First-principles data

Sr3ZnNb2O9 (P-3m1) by r²SCAN -> cell volume per atom 12.9 Å3/atom
monoclinic PdMgBi2O6 (P21/c) by r²SCAN -> root-mean-square displacement of Bi along one axis at 0 K 0.031 angstrom, root-mean-square displacement of Mg along one axis at 0 K 0.050 angstrom, root-mean-square displacement of Pd along one axis at 0 K 0.029 angstrom, root-mean-square displacement of O along one axis at 0 K 0.057 angstrom
tetragonal TbRbTe4 (P4/nbm) by r²SCAN+rVV10 (remark: 4f levels left out) -> E_hull 0.0 meV atom⁻¹, mass density 5.96 g cm⁻³, ΔEf with SOC -1.107 eV/atom
triclinic Al11O15N (P1) by r²SCAN -> most intense Raman peak 448 cm-1, integrated intensity of the strongest Raman line as a percentage of the total 6, scattering efficiency of the strongest Raman line 2.1 ×10⁻⁹ per cm per sr, total Raman scattering efficiency 34 ×10⁻⁹ per cm per sr, directionally averaged high-frequency permittivity 3.08
SrPd4Sn6 (I-42m) by r²SCAN -> lightness in the CIE L*a*b* color space 82, CIELAB red-green coordinate a* 0.00, yellowness (b*) 1, C* 1
CsRb2PtO4 (Immm) by r²SCAN+SOC -> orbital magnetic moment of platinum with spins along c 0.157 μ_B, orbital magnetic moment of oxygen with spins along c 0.002 μ_B
tetragonal Bi3La4Ca2N2 (I4/mmm) by r²SCAN+rVV10 -> Bader volume averaged over Ca sites 16.1 Å^3, Bader volume averaged over La sites 23.2 Å^3, Bader volume averaged over Bi sites 52.9 Å^3, Bader volume averaged over N sites 18.4 Å^3
monoclinic AgSc5 (Cm) by r²SCAN -> magnetization M 0.00 μ_B/atom